Computed values

HgCd5Se2Te4 (P3m1); TM; volume of the conventional unit cell (Z = 1) 389.1 Å³; volume per atom 32.43 Å³